Simulation summary

r2SCAN+rVV10 gives C6H4CaN2O5 in P21/c a volume of the conventional unit cell (72 atoms) of 764.6 Å³.
DFT (PBEsol) gives rhombohedral Hg4Mg3Se7 in R3m, No. 160 a volume of the conventional unit cell (hexagonal axes, 42 atoms) of 1164 Å³ and a volume per atom of 27.71 Å³.
r2SCAN+rVV10 gives B2 PbS a volume of the conventional unit cell (Z = 1) of 47.26 Å³.
SCAN gives cubic AgLi2Pb in F-43m, No. 216 a volume of the conventional unit cell (16 atoms) of 292.5 Å³.
PET-OMat-S (machine-learned potential) gives Ba3Au3In6Si2Ge in Fmm2 a volume of the conventional unit cell (60 atoms) of 1574 Å³.
DFT (PBEsol) gives hexagonal IrNiRu2 in P-6m2, No. 187 a volume of the conventional unit cell (4 atoms) of 51.73 Å³.
r2SCAN meta-GGA gives tetragonal Al10Co2NiTi in I4/mmm, No. 139 a volume of the conventional unit cell (Z = 2) of 410.6 Å³.
r2SCAN+rVV10 predicts that cubic Ge3LiTe4 in Pm-3m, No. 221 has a volume of the conventional unit cell of 201.3 Å³ and a number of atoms in the cell of 8.
r2SCAN meta-GGA gives SrCaZrPbO6 in R3 a volume of the conventional unit cell (hexagonal axes) of 421.3 Å³ and a number of atoms in the cell of 30.
r2SCAN meta-GGA predicts that tetragonal Fe4Ge13Sm3 in P4_2/mmc, No. 131 has a volume of the conventional unit cell of 695.6 Å³ and a number of atoms in the cell of 40.
r2SCAN meta-GGA predicts that Ga2In2TeS3Se2 in P1 has a volume of the conventional unit cell of 273.3 Å³ and a number of formula units Z of 1.
HSE06 hybrid DFT gives Zn7In8SnP8S8 in P1 a volume of the conventional unit cell of 754.2 Å³ and a number of formula units Z of 1.
HSE06 hybrid DFT gives Ca3NbO5 in C2/m a volume of the conventional unit cell of 1022 Å³ and a number of formula units Z of 8.
r2SCANh gives hcp Hf in P6_3/mmc, No. 194 a volume of the conventional unit cell of 45.06 Å³, a number of atoms in the cell of 2 and a volume per atom of 22.53 Å³.
r2SCAN meta-GGA gives hexagonal H2InLaPt in P6_3/mmc, No. 194 a volume of the conventional unit cell (Z = 2) of 160.1 Å³ and a volume per atom of 16.01 Å³.
r2SCAN meta-GGA predicts that trigonal C5Si3Ti2 in P3m1, No. 156 has a volume of the conventional unit cell (Z = 1) of 114.4 Å³.